{"compound": "trigonal TlMgUCl6", "space_group": "P-31c, no. 163", "method": "r2SCAN+U", "distance to the convex hull [meV atom⁻¹]": 49, "ρ [g/cm^3]": 3.97}
{"compound": "Bi2Ru2O7", "space_group": "Fd-3m", "system": "neutral Ru vacancy, Ru-rich", "method": "r2SCAN", "remark": "Another defect let the crystal relax to a form that is 3 meV per atom lower, so the crystal may be unstable, though in a metal so small a gain may come from the sampling of k-points", "energy of formation with atoms fixed at their unrelaxed positions [eV]": 6.34}
{"compound": "monoclinic TaIrSi", "space_group": "P21/m, no. 11", "method": "r2SCAN", "reflectivity for light of wavelength 450 nm [%]": 51, "reflectivity for light of wavelength 550 nm [%]": 54, "reflectivity for light of wavelength 633 nm [%]": 53, "reflectivity for light of wavelength 650 nm [%]": 54}
{"compound": "monoclinic AuPO4", "space_group": "C2/c, no. 15", "system": "for T = 600 K", "method": "r2SCAN", "3rd-order/2nd-order force ratio in percent for thermal displacements with classical statistics": 19, "percent of heat-carrying phonon scattering due to four-phonon processes": 33, "coherences' conductivity κC as a percentage of total lattice thermal conductivity": 8}
{"compound": "tetragonal MnFeAl2", "space_group": "I4/mmm, no. 139", "method": "r2SCAN", "ratio of absorption cross-section to particle volume for a small sphere suspended in water at wavelengths of 400 to 700 nm [μm²/μm³]": 13, "ratio of absorption cross-section to particle volume for a small sphere suspended in water at wavelengths of 700 to 1350 nm [μm²/μm³]": 4.4}
{"compound": "rhombohedral Rb5CuSb2", "space_group": "R-3m, no. 166", "method": "LDA", "remark": "doubtful: it includes the strain energy of another functional's geometry", "formation energy from the elements [eV atom⁻¹]": -0.35}
{"compound": "monoclinic Ba2LaTaO6", "space_group": "P21/c, no. 14", "system": "Mg_La", "method": "r2SCAN with HSE06 band edges", "photoluminescence linewidth at 300 K for recombination of a conduction-band electron with the defect in charge state 0 [eV]": 0.67}
{"compound": "tetragonal ZrZnIn2", "space_group": "P4/mmm, no. 123", "method": "r2SCAN", "ratio of absorption cross-section to particle volume for a small sphere suspended in water at wavelengths of 400 to 700 nm [μm²/μm³]": 10, "ratio of absorption cross-section to particle volume for a small sphere suspended in water at wavelengths of 700 to 1350 nm [μm²/μm³]": 5.7}